First-principles data

With r2SCAN+DMFT at 600 K with a fixed double counting, we obtain for Y6CrTe2 (P-62m) (double counting: fixed, bands: r2scan, kelvin: 600) a magnetic ions' share of the states at the poorer edge of the gap by DMFT, taken as 0 if there is no gap or a wide band sets it of 0.00 %. Calculations on Cu2MgMn3O8 (P4_332) with r2SCAN+U yield a site moments (Cu) of -0.15 μB and a site moments (Mn) of 2.79 μB. With r2SCAN, we obtain for K2MoO2(P2O7) (C2/c) (for T = 300 K) a cubic forces at classical thermal displacements percent of harmonic of 14, a four phonon percent of heat carrying phonons scattering of 24 and a tunnelling percent of conductivity of 44. With HSE06, we obtain for a V_Zn center in α-BaZn2As2 (4c site (0.1, 0.25, 0.05)) a transition level above valence band (0/-1) of 0.00 eV, a transition level below conduction band (0/-1) of 0.78 eV, a transition level above valence band (-1/-2) of 0.04 eV and a transition level below conduction band (-1/-2) of 0.74 eV. With HSE06, we obtain for BaFePoO6 (C2) a sizes of the largest moments within atomic spheres (Fe) of 3.33 μB and a sizes of the largest moments within atomic spheres (O) of 0.12 μB. Calculations on Ba3As2S8 (R-3m) with r2SCAN+rVV10 yield a shear modulus of 20.3 GPa, a Young's modulus of 52.6 GPa, a Poisson ratio of 0.30, a density of 3.97 g/cm³, a hydrostatic bulk modulus of 43.2 GPa and a universal anisotropy index of 0.55. Calculations on MnIr2Ga (P4/mmm) with BLYP yield a density of states within about 0.2 eV of the Fermi level of 0.476 states/eV per atom, a spin polarisation near the Fermi level of 93.30 % and a largest spin moment on one atom of 3.349 μB. With r2SCAN, we obtain for Hf5Mn4Co (P4/mmm) a magnetic moment of 0.53 μB per atom.